Calculated properties

With DFT (r2SCAN), we obtain for Mo70N30 glass (remark: a learned potential made the glass; some cells are partly ordered) a vibrational entropy at 300 K of 3.04 k_B per atom and a zero-point energy of 51.9 meV/atom.
With r²SCAN+rVV10, we obtain for amorphous La60Ti25Zr10Si5 oxide (remark: a learned potential made the glass) a vibrational entropy at 300 K of 2.72 k_B per atom and a zero-point energy of 61.1 meV/atom.
With DFT (r2SCAN), we obtain for non-crystalline Co62P24B14 (remark: a learned potential made the glass) a vibrational entropy at 300 K of 2.83 k_B per atom and a zero-point energy of 51.9 meV/atom.
Calculations on Ta2O5-Al2O3 glass (molar ratio 51:49) with r²SCAN+rVV10 (remark: a learned potential made the glass) yield a vibrational entropy at 300 K of 2.10 k_B per atom and a zero-point energy of 80.1 meV/atom.